Computed values

compound	symmetry	theory	result
L12 Ni3Ge	-	GGA-PBE	unit cell volume (4 atoms) 45.77 Å³
SrZn2O3	Immm, no. 71	HSE	cell volume (Z = 2) 148.3 Å³
Cd4SeTe3	Pmm2, no. 25	N12	unit cell volume 264.2 Å³; number of formula units Z 1; volume per atom 33.02 Å³
epsilon-magnesium phosphate hydroxide	-	r²SCAN	unit-cell volume (36 atoms) 373.7 Å³
scandium sesquioxide	Pbcn, no. 60	rigid-ion Morse (force field)	unit cell volume (20 atoms) 227.6 Å³; volume per atom 11.38 Å³
Pt2Te2Se	R-3m, no. 166	r2SCAN+rVV10	unit cell volume (hexagonal axes, 30 atoms) 683.7 Å³; volume per atom 22.79 Å³
Bi2Se2ICl	P21/m	r2SCAN+D3	unit-cell volume 376.8 Å³; number of formula units Z 2
Y2IrSn	Fm-3m	r2SCAN+rVV10	cell volume V (Z = 4) 366.2 Å³
CuNb2S5O	P1	GGA-PBEsol	unit cell volume (9 atoms) 185.0 Å³; volume per atom 20.56 Å³
Sn5Si3	P-43m, no. 215	GGA-PBEsol	volume of the conventional unit cell 229.5 Å³; number of formula units Z 1
ordered RhSn0.5Si0.5	Pmmn, no. 59	r²SCAN	unit cell volume (8 atoms) 131.6 Å³
Ga2SbAs	R3m	GGA-PBE	cell volume (hexagonal axes) 655.1 Å³; number of formula units Z 6
RhCo2	P-3m1, no. 164	SevenNet-l3i5 (machine-learned potential)	volume of the conventional unit cell (6 atoms) 72.26 Å³
Mg2ZrIn	P4/mmm, no. 123	optB88-vdW	conventional cell volume 92.68 Å³; number of formula units Z 1; volume per atom 23.17 Å³
Ir7Zn	Fm-3m, no. 225	r²SCAN	unit cell volume (32 atoms) 454.3 Å³
Sc4Mo2Zn3C3	C2/c, no. 15	r²SCAN	conventional cell volume (48 atoms) 734.9 Å³